Compound, Symmetry, Case, Functional, Result
FeGa, No. 191, -, PBEsol+DMFT, Sommerfeld coefficient γ 39.18 mJ/(mol K²)
YMn6Co6, No. 71, -, DFT (r2SCAN), E above hull 119 meV per atom; E_coh 4.07 eV per atom; total DOS at the Fermi energy 0.68 per eV per atom; unenhanced Sommerfeld coefficient γ 20.7 mJ/(mol K²); ρ_calc 7.31 g/cm³
CaCd2, No. 74, -, DFT (r2SCAN), "C_V,m at 50 K 39.3 J/(mol K); C_V,m at 100 K 61.8 J/(mol K); C_V,m at 200 K 71.1 J/(mol K); C_V,m at 298 K 73.2 J/(mol K); C_V,m at 600 K 74.4 J/(mol K); C_V,m at 1000 K 74.7 J/(mol K)"
A15 Ta3Au, Pm-3n, -, DFT (r2SCAN), E above hull 55 meV per atom; E_coh 6.88 eV per atom; total DOS at the Fermi energy 1.47 per eV per atom; unenhanced Sommerfeld coefficient γ 13.88 mJ/(mol K²); ρ_calc 17.37 g/cm³; formation energy per atom including spin-orbit coupling -0.098 eV per atom
Bi3Ge6MoO18, No. 143, -, "a learned potential, harmonic, at constant volume, without any electrons' part, on a structure that the potential relaxed and DFT didn't", harmonic phonon heat capacity at 298 K calculated with a machine-learned potential 515 J/(mol K)
Y4Te7, No. 111, -, r2SCAN+rVV10, E above hull 38 meV per atom; E_coh 4.67 eV per atom; total DOS at the Fermi energy 0.13 per eV per atom; unenhanced Sommerfeld coefficient γ 3.5 mJ/(mol K²); ρ_calc 6.29 g/cm³; formation energy per atom including spin-orbit coupling -1.492 eV per atom
TiFeCoGa, No. 216, -, PBEsol+DMFT, Sommerfeld coefficient γ 1.608 mJ/(mol K²)
RuPt, No. 123, on the lattice of CoPt, PBEsol+DMFT, Sommerfeld coefficient γ 6.300 mJ/(mol K²)
Ni3AuSn2, No. 191, on the lattice of Ni3InSn2, PBEsol+DMFT, Sommerfeld coefficient γ 11.346 mJ/(mol K²)
Pb2MnReO6, No. 12, -, r2SCAN+U, E above hull 18 meV per atom; total DOS at the Fermi energy 0.25 per eV per atom; unenhanced Sommerfeld coefficient γ 5.8 mJ/(mol K²); ρ_calc 9.57 g/cm³; formation energy per atom including spin-orbit coupling -1.613 eV per atom
MoPt2-type VPt2, -, -, PBEsol+DMFT, Sommerfeld coefficient γ 6.099 mJ/(mol K²)
WMo4Si3, No. 140, -, DFT (r2SCAN), E above hull 4 meV per atom; E_coh 5.92 eV per atom; total DOS at the Fermi energy 0.51 per eV per atom; unenhanced Sommerfeld coefficient γ 9.60 mJ/(mol K²); ρ_calc 9.48 g/cm³; formation energy per atom including spin-orbit coupling -0.350 eV per atom
La2N2S, C2/c, -, DFT (r2SCAN), vibrational entropy at 50 K 12.0 J/(mol K); vibrational entropy at 100 K 41.0 J/(mol K); vibrational entropy at 200 K 94.5 J/(mol K); vibrational entropy at 298 K 134.0 J/(mol K); vibrational entropy at 600 K 212.5 J/(mol K); vibrational entropy at 1000 K 274.0 J/(mol K)
Co7Ru, No. 225, -, DFT (r2SCAN), E above hull 70 meV per atom; E_coh 4.85 eV per atom; total DOS at the Fermi energy 0.64 per eV per atom; unenhanced Sommerfeld coefficient γ 12.00 mJ/(mol K²); ρ_calc 9.34 g/cm³
Tm2Mo2O7, No. 88, -, "r2SCAN+U, quasi-harmonic to first order, at constant pressure, with the electrons' part, if any", heat capacity at constant pressure at 300 K (r2SCAN+U) 221 J/(mol K)
Ti3IrGa5, No. 189, -, PBEsol+DMFT, Sommerfeld coefficient γ 15.750 mJ/(mol K²)